Au1 Ca3 Ga3 Sn2 [P-62m]
functional: r2SCAN
absorption of a small sphere in water (400 to 700 nm): 14 μm²/μm³
absorption of a small sphere in water (700 to 1350 nm): 3.2 μm²/μm³

Cd1 Hg1 Sr1 [P-6m2]
functional: r2SCAN
absorption of a small sphere in water (400 to 700 nm): 36 μm²/μm³
absorption of a small sphere in water (700 to 1350 nm): 6.7 μm²/μm³

In3 Ir1 Si2 Y3 [P-62m]
functional: r2SCAN
absorption of a small sphere in water (400 to 700 nm): 9.7 μm²/μm³
absorption of a small sphere in water (700 to 1350 nm): 3.0 μm²/μm³

Ga2 In1 Zn3 [C2/m]
functional: r2SCAN
absorption of a small sphere in water (400 to 700 nm): 5.0 μm²/μm³
absorption of a small sphere in water (700 to 1350 nm): 1.6 μm²/μm³

Bi2 C1 Zr2 [R-3m]
functional: r2SCAN+rVV10
absorption of a small sphere in water (400 to 700 nm): 15 μm²/μm³
absorption of a small sphere in water (700 to 1350 nm): 4.7 μm²/μm³

YRh2Ga [P4/mmm]
functional: r2SCAN
absorption of a small sphere in water (400 to 700 nm): 16 μm²/μm³
absorption of a small sphere in water (700 to 1350 nm): 3.9 μm²/μm³

Pt4 Sb1 Sn3 Sr2 [P-4m2]
functional: r2SCAN
absorption of a small sphere in water (400 to 700 nm): 30 μm²/μm³
absorption of a small sphere in water (700 to 1350 nm): 5.0 μm²/μm³

Co1 Pd1 Re6 [P-6m2]
functional: r2SCAN
absorption of a small sphere in water (400 to 700 nm): 6.4 μm²/μm³
absorption of a small sphere in water (700 to 1350 nm): 3.5 μm²/μm³

Bi2 Mg4 Ni1 [I4/mcm]
functional: r2SCAN
absorption of a small sphere in water (400 to 700 nm): 16 μm²/μm³
absorption of a small sphere in water (700 to 1350 nm): 4.1 μm²/μm³

Ca1 Ga2 Ir1 Pt1 [P4/nmm]
functional: r2SCAN
absorption of a small sphere in water (400 to 700 nm): 20 μm²/μm³
absorption of a small sphere in water (700 to 1350 nm): 5.7 μm²/μm³

Au1 Ba1 Ge2 Zn1 [I-4m2]
functional: r2SCAN
absorption of a small sphere in water (400 to 700 nm): 13 μm²/μm³
absorption of a small sphere in water (700 to 1350 nm): 8.3 μm²/μm³

Au1 O2 Pd1 Rb5 [P4/mmm]
functional: r2SCAN+rVV10
absorption of a small sphere in water (400 to 700 nm): 11 μm²/μm³
absorption of a small sphere in water (700 to 1350 nm): 3.7 μm²/μm³